First-principles data

When Ce(SO4)2·4H2O [Fddd] is calculated with r2SCAN+rVV10, the EFG tensor eigenvalue Vzz for Ce is 14.6 ×10²¹ V/m², the Ce quadrupolar asymmetry parameter ηQ is 0.35, the EFG tensor eigenvalue Vzz for S is -1.43 ×10²¹ V/m², the S quadrupolar asymmetry parameter ηQ is 0.67, the magnitude of CQ(S) is 2.39 MHz and the highest S NQR frequency is 1.28 MHz.
We ran r²SCAN on BaNb3S6 [P-62m] and found that its B0 is 64 GPa.
We ran r²SCAN on Zr2VB4 [Immm] (+2.4% biaxial strain parallel to (001), zero out-of-plane strain) and found that its lowest optical phonon frequency at Γ (imaginary shown as negative) is 168.0 cm⁻¹.
We ran r²SCAN on Sr2BiGaO5 [Cmc21] and found that its volume is 15 Å³ per atom.
When indium tantalate (InTaO4) [I41/a] (at the lattice parameters of BiTaO4) is calculated with PBEsol, the average ε∞ is 5.444, the mean long-wavelength refractive index is 2.333 and the birefringence (ne − no) is -0.116.
We ran HSE06 on PdPtCuSb [F-43m] and found that its computed band gap Eg is 0.0 eV.
We ran r²SCAN on SrAuSn2 [P21/m] and found that its L* (CIELAB colour) is 74, its CIELAB a* (+ red, − green) is 3, its b* value is -2 and its C* (CIELAB color) is 3.
When the (110) surface of melilite-type Ca2ZnSi2O7 (terminated by Ca over 2 O, from the bulk band edges) is calculated with HSE06, the surface ionization energy is 7.1 eV.